- Ga4GeO8(20-1) [C2/m] covered by V2AlC(0001) [P6_3/mmc]: r2SCAN+rVV10 with HSE06 band edges (remark: this method failed a lab check: a barrier's change between two metals on one substrate) n-SBH 0.48 eV, p-SBH 3.77 eV
- NbRu3 (space group I4/mmm): r2SCAN volume-specific absorption cross-section σ_abs/V of a small sphere in H₂O (400–700 nm) 8.4 μm²/μm³, volume-specific absorption cross-section σ_abs/V of a small sphere in H₂O (700–1350 nm) 2.6 μm²/μm³
- LuPa2O6 (space group Immm): r2SCAN magnetic moment at the Pa site 0.39 μ_B
- pre-perovskite lead(II) titanate: HSE06 computed band-gap energy 3.61 eV